Calculated properties

According to r²SCAN with HSE06 band edges, a La(Sr) center in monoclinic tristrontium tungstate (Sr3WO6) (P21/c) (Wyckoff position 2a (0, 0, 0)) (remark: further charges may be stable) has a zero-phonon line for hole capture in charge state 0 of 3.50 eV, a peak emission energy Eem for hole capture at charge 0 (if radiative) of 2.71 eV and a 300 K emission peak width (FWHM) for capture of a VBM hole by the 0 charge state of 0.64 eV.

At the r²SCAN with HSE06 band edges level, a V(Ga) center in orthorhombic Mg2GaPN4 (Pmn21) shows a zero-phonon line energy E_ZPL for capture of an electron by the defect with charge -2 of 1.58 eV, a relaxation energy for electron capture in charge state -2 of 0.81 eV, a mean phonon energy of the q → q − 1 electron-capture transition with q = -2 of 84 meV, a lower bound on the HR factor for electron capture at charge -2 of 9.6, a classical activation energy for non-radiative electron capture by a centre of charge -2 of 0.19 eV and a free-to-bound emission peak (radiative electron capture, initial q = -2) of 0.78 eV.

At the r²SCAN with HSE06 band edges level, a Nb(Hf) center in tetragonal Hf3GeO8 (I-42m) (Wyckoff position 4d (0, 0.5, 0.25)) (remark: further charges may be stable) shows a zero-phonon line for hole capture in charge state 0 of 3.90 eV, a reorganization energy for hole capture by the q = 0 defect of 0.94 eV, an average vibrational quantum for hole capture by a center of charge 0 of 78 meV, a lower bound on the Huang–Rhys factor S for hole capture in charge state 0 of 12.1 and a peak emission energy Eem for hole capture at charge 0 (if radiative) of 2.96 eV.

According to r²SCAN with HSE06 band edges, Zr on La's site in La2(SeO3)3 (Pnma) has a zero-phonon line for hole capture in charge state -1 of 2.63 eV, a reorganization energy for hole capture by the q = -1 defect of 0.98 eV, an average vibrational quantum for hole capture by a center of charge -1 of 56 meV, a classical energy barrier for hole capture by multiphonon emission at charge -1 of 0.69 eV, a peak emission energy Eem for hole capture at charge -1 (if radiative) of 1.64 eV and a 300 K emission peak width (FWHM) for capture of a VBM hole by the -1 charge state of 0.62 eV.

At the r²SCAN with HSE06 band edges level, a N(O) center in tetragonal K2SrP4O12 (I-4) (on the 8g position, fractional coordinates 0.05, 0.8, 0.57) shows a zero-phonon line energy E_ZPL for capture of an electron by the defect with charge 0 of 4.78 eV, a relaxation energy for electron capture in charge state 0 of 1.53 eV, a mean phonon energy of the q → q − 1 electron-capture transition with q = 0 of 84 meV, a lower bound on the HR factor for electron capture at charge 0 of 18.2, a classical activation energy for non-radiative electron capture by a centre of charge 0 of 1.73 eV and a free-to-bound emission peak (radiative electron capture, initial q = 0) of 3.25 eV.

At the r²SCAN+rVV10 with HSE06 band edges level, a N(Se) center in orthorhombic ordered MgSe0.75S0.25 (Pmn21) (site 4b, x/a = 0.25, y/b = 0.33, z/c = 0.12) shows a zero-phonon line energy E_ZPL for capture of an electron by the defect with charge 0 of 3.05 eV and a relaxation energy for electron capture in charge state 0 of 2.53 eV.

At the r²SCAN with HSE06 band edges level, Ge on La's site in LaGeBO5 (P31) shows a zero-phonon line energy E_ZPL for capture of an electron by the defect with charge +1 of 3.87 eV, a relaxation energy for electron capture in charge state +1 of 1.71 eV, a mean phonon energy of the q → q − 1 electron-capture transition with q = +1 of 56 meV, a lower bound on the HR factor for electron capture at charge +1 of 30.5 and a free-to-bound emission peak (radiative electron capture, initial q = +1) of 2.15 eV.

At the r²SCAN with HSE06 band edges level, a V(Na) center in orthorhombic NaRhZrO4 (Imma) (remark: further charges may be stable) shows a zero-phonon line energy E_ZPL for capture of an electron by the defect with charge 0 of 2.61 eV, a relaxation energy for electron capture in charge state 0 of 0.57 eV, a mean phonon energy of the q → q − 1 electron-capture transition with q = 0 of 59 meV, a lower bound on the HR factor for electron capture at charge 0 of 9.6, a classical activation energy for non-radiative electron capture by a centre of charge 0 of 1.82 eV and a free-to-bound emission peak (radiative electron capture, initial q = 0) of 2.04 eV.

At the r²SCAN+rVV10 with HSE06 band edges level, a Ga(Se) center in tetragonal calcium selenogallate (CaGa2Se4) (I422) (remark: further charges may be stable) shows a zero-phonon line for hole capture in charge state 0 of 1.58 eV, a reorganization energy for hole capture by the q = 0 defect of 0.75 eV, an average vibrational quantum for hole capture by a center of charge 0 of 15 meV, a lower bound on the Huang–Rhys factor S for hole capture in charge state 0 of 51.8, a classical energy barrier for hole capture by multiphonon emission at charge 0 of 0.23 eV and a peak emission energy Eem for hole capture at charge 0 (if radiative) of 0.82 eV.

At the r²SCAN with HSE06 band edges level, an As(In) center in monoclinic Li4InAsO6 (C2) (remark: further charges may be stable) shows a zero-phonon line for hole capture in charge state 0 of 2.65 eV, a reorganization energy for hole capture by the q = 0 defect of 1.35 eV, an average vibrational quantum for hole capture by a center of charge 0 of 66 meV, a lower bound on the Huang–Rhys factor S for hole capture in charge state 0 of 20.5, a classical energy barrier for hole capture by multiphonon emission at charge 0 of 0.31 eV and a peak emission energy Eem for hole capture at charge 0 (if radiative) of 1.30 eV.

According to r²SCAN with HSE06 band edges, a Li(Mg) center in beta-magnesium molybdate (C2/m) (on the 4g position, fractional coordinates 0, 0.18, 0) has a zero-phonon line energy E_ZPL for capture of an electron by the defect with charge 0 of 3.82 eV, a relaxation energy for electron capture in charge state 0 of 1.49 eV, a mean phonon energy of the q → q − 1 electron-capture transition with q = 0 of 57 meV, a lower bound on the HR factor for electron capture at charge 0 of 26.3, a classical activation energy for non-radiative electron capture by a centre of charge 0 of 0.91 eV and a free-to-bound emission peak (radiative electron capture, initial q = 0) of 2.33 eV.

At the r²SCAN with HSE06 band edges level, a Ce(Cd) center in tetragonal Cd2OSe (I-42d) (remark: further charges may be stable) shows a zero-phonon line for hole capture in charge state +1 of 0.42 eV, a reorganization energy for hole capture by the q = +1 defect of 0.26 eV, an average vibrational quantum for hole capture by a center of charge +1 of 43 meV, a lower bound on the Huang–Rhys factor S for hole capture in charge state +1 of 5.9 and a classical energy barrier for hole capture by multiphonon emission at charge +1 of 0.03 eV.

According to r²SCAN+rVV10 with HSE06 band edges, K on Ba's site in Ba6Te3SeS2 (C2/m) (site 8j at 0.25 0.33 0.73) (remark: further charges may be stable) has a zero-phonon line energy E_ZPL for capture of an electron by the defect with charge 0 of 1.93 eV, a relaxation energy for electron capture in charge state 0 of 0.32 eV, a mean phonon energy of the q → q − 1 electron-capture transition with q = 0 of 15 meV, a lower bound on the HR factor for electron capture at charge 0 of 21.4, a classical activation energy for non-radiative electron capture by a centre of charge 0 of 2.03 eV and a free-to-bound emission peak (radiative electron capture, initial q = 0) of 1.61 eV.

According to r²SCAN with HSE06 band edges, a Gd(Mg) center in trigonal ordered MgSe0.5S0.5 (P3m1) (Wyckoff position 1a (0, 0, 0)) (remark: further charges may be stable) has a zero-phonon line for hole capture in charge state 0 of 3.27 eV, a reorganization energy for hole capture by the q = 0 defect of 0.40 eV, an average vibrational quantum for hole capture by a center of charge 0 of 36 meV, a lower bound on the Huang–Rhys factor S for hole capture in charge state 0 of 11.2, a classical energy barrier for hole capture by multiphonon emission at charge 0 of 5.06 eV and a peak emission energy Eem for hole capture at charge 0 (if radiative) of 2.86 eV.

According to r²SCAN with HSE06 band edges, a V(Zr) center in rhombohedral ordered PbZr0.5Ti0.5O3 (R3m) has a zero-phonon line energy E_ZPL for capture of an electron by the defect with charge 0 of 2.75 eV and a mean phonon energy of the q → q − 1 electron-capture transition with q = 0 of 105 meV.

At the r²SCAN with HSE06 band edges level, an O(i) center in 3R-LaCuO2 (remark: further charges may be stable) shows a zero-phonon line for hole capture in charge state -1 of 2.05 eV, a reorganization energy for hole capture by the q = -1 defect of 0.54 eV, a peak emission energy Eem for hole capture at charge -1 (if radiative) of 1.51 eV and a 300 K emission peak width (FWHM) for capture of a VBM hole by the -1 charge state of 0.43 eV.

At the r²SCAN with HSE06 band edges level, a S(In) center in trigonal Bi2In4S9 (P-3c1) (Wyckoff position 4d (1/3, 2/3, 0.02)) (remark: further charges may be stable) shows a zero-phonon line energy E_ZPL for capture of an electron by the defect with charge +1 of 1.09 eV, a relaxation energy for electron capture in charge state +1 of 0.93 eV, a mean phonon energy of the q → q − 1 electron-capture transition with q = +1 of 16 meV, a lower bound on the HR factor for electron capture at charge +1 of 56.7 and a classical activation energy for non-radiative electron capture by a centre of charge +1 of 0.01 eV.

At the r²SCAN+rVV10 with HSE06 band edges level, a Cr(In) center in tetragonal AgInGeTe4 (I-4) shows a zero-phonon line for hole capture in charge state -1 of 0.70 eV, a reorganization energy for hole capture by the q = -1 defect of 0.11 eV, an average vibrational quantum for hole capture by a center of charge -1 of 14 meV, a lower bound on the Huang–Rhys factor S for hole capture in charge state -1 of 7.7, a classical energy barrier for hole capture by multiphonon emission at charge -1 of 0.81 eV and a peak emission energy Eem for hole capture at charge -1 (if radiative) of 0.59 eV.

At the r²SCAN+rVV10 with HSE06 band edges level, Fe on In's site in BaIn2Se4 (Fddd) (site 32h at 0.09 0.3 0.25) (remark: further charges may be stable) shows a zero-phonon line for hole capture in charge state -1 of 1.80 eV, a reorganization energy for hole capture by the q = -1 defect of 0.25 eV, an average vibrational quantum for hole capture by a center of charge -1 of 19 meV, a lower bound on the Huang–Rhys factor S for hole capture in charge state -1 of 13.1, a classical energy barrier for hole capture by multiphonon emission at charge -1 of 2.39 eV and a peak emission energy Eem for hole capture at charge -1 (if radiative) of 1.55 eV.

According to r²SCAN with HSE06 band edges, a V(O) center in orthorhombic CaBiO(CO3)F (Pcca) (Wyckoff position 4d (0.25, 0, 0.0)) (remark: further charges may be stable; The perfect crystal gains by a distortion that a defect or a carrier set off in another calculation, so it is probably unstable at 0 K, and these numbers are for the undistorted form) has a zero-phonon line for hole capture in charge state 0 of 2.56 eV, a reorganization energy for hole capture by the q = 0 defect of 1.39 eV, an average vibrational quantum for hole capture by a center of charge 0 of 37 meV, a classical energy barrier for hole capture by multiphonon emission at charge 0 of 0.25 eV, a peak emission energy Eem for hole capture at charge 0 (if radiative) of 1.17 eV and a 300 K emission peak width (FWHM) for capture of a VBM hole by the 0 charge state of 0.68 eV.

At the r²SCAN+rVV10 with HSE06 band edges level, a P(S) center in cinnabar (mercuric sulfide) (P3221) shows a zero-phonon line energy E_ZPL for capture of an electron by the defect with charge 0 of 1.36 eV, a relaxation energy for electron capture in charge state 0 of 0.53 eV, a mean phonon energy of the q → q − 1 electron-capture transition with q = 0 of 15 meV, a lower bound on the HR factor for electron capture at charge 0 of 35.2, a classical activation energy for non-radiative electron capture by a centre of charge 0 of 0.34 eV and a free-to-bound emission peak (radiative electron capture, initial q = 0) of 0.84 eV.

At the r²SCAN with HSE06 band edges level, interstitial O in delafossite AgAlO2 (R-3m) (remark: further charges may be stable) shows a zero-phonon line for hole capture in charge state -1 of 2.28 eV, a reorganization energy for hole capture by the q = -1 defect of 1.10 eV, a peak emission energy Eem for hole capture at charge -1 (if radiative) of 1.18 eV and a 300 K emission peak width (FWHM) for capture of a VBM hole by the -1 charge state of 0.58 eV.

At the r²SCAN with HSE06 band edges level, a V(Li) center in monoclinic LiTiF5 (C2/c) (remark: further charges may be stable) shows a zero-phonon line energy E_ZPL for capture of an electron by the defect with charge 0 of 4.94 eV, a relaxation energy for electron capture in charge state 0 of 2.64 eV, a mean phonon energy of the q → q − 1 electron-capture transition with q = 0 of 64 meV, a lower bound on the HR factor for electron capture at charge 0 of 40.9, a classical activation energy for non-radiative electron capture by a centre of charge 0 of 0.50 eV and a free-to-bound emission peak (radiative electron capture, initial q = 0) of 2.30 eV.

At the r²SCAN+rVV10 with HSE06 band edges level, a Se(Br) center in monoclinic C12H18Br4 (Cc) (Wyckoff position 4a (0.29, 0.46, 0.64)) shows a zero-phonon line for hole capture in charge state -1 of 2.81 eV, a reorganization energy for hole capture by the q = -1 defect of 0.21 eV, an average vibrational quantum for hole capture by a center of charge -1 of 84 meV, a classical energy barrier for hole capture by multiphonon emission at charge -1 of 8.15 eV, a peak emission energy Eem for hole capture at charge -1 (if radiative) of 2.60 eV and a 300 K emission peak width (FWHM) for capture of a VBM hole by the -1 charge state of 0.32 eV.